DFT results

## Au2Ir2Ni (R-3m)
optPBE-vdW results
magnetic moment: 0.17 μB/formula unit

## F28InK11Zn8 (C2/m)
r2SCAN+rVV10 results
magnetic moment per formula unit: 0.00 μB

## MgInBO4 (Pnma)
r²SCAN results
net moment: 0.00 μB per formula unit

## C5HfTa5 (C2/m)
r²SCAN results
total magnetic moment per formula unit: 0.00 μB

## Gd2NiO14S2Te2 (P-1)
r2SCAN+U results
remark: the magnetic order is undecided
total spin moment: 16.00 μB per formula unit

## As3SiTa2 (P-4m2)
r²SCAN results
total magnetic moment: 0.00 μB/formula unit

## CsRbAu2O2 (Immm)
r²SCAN results
magnetic moment: 0.00 μB/formula unit

## Cs4NaPbNS3 (P1)
HSE results
magnetic moment: 0.00 μB per formula unit

## CuGe3Ni3Si (Pm)
r2SCAN+rVV10 results
net moment: 0.00 μB/formula unit

## MgO (Pm-3m)
r²SCAN results
total magnetic moment per formula unit: 0.00 μB

## FeNi2Ga (P4/mmm)
DFT-LDA results
total spin moment per formula unit: 2.97 μB

## MnNiSi (P63/mmc)
RPBE results
remark: other calculations of this phase find no net moment
magnetic moment: 2.37 μB/formula unit